Calculated properties

Formula	Symmetry	Theory	Remark	Energy of mixing from AgSb3Te4 and AgBi3Te4 in the I4/mmm structure [meV/atom]
tetragonal AgBiSb2Te4	I4/mmm	MACE-MPA-0 (machine-learned potential)	doubtful: the cell and its end members may not have kept one structure	-0.341